Computed values

Formula	Space group	Theory	Result
tetragonal Hf$_5$Pt$_3$	P4/mmm	PBEsol	unit cell volume (8 atoms) 148.5 Å³; volume per atom 18.57 Å³
orthorhombic MgZnSn$_2$O$_6$	Imm2	MACE-MPA-0 (machine-learned potential)	unit cell volume 347.9 Å³; number of formula units Z 2; volume per atom 17.40 Å³
δ-Pd$_2$Al$_3$	P-3m1	PBEsol	unit cell volume 78.89 Å³; number of formula units Z 1
In2BSb3	P3m1	PET-MAD-S 1.6+D3(BJ) (machine-learned potential)	unit cell volume (12 atoms) 342.5 Å³; volume per atom 28.54 Å³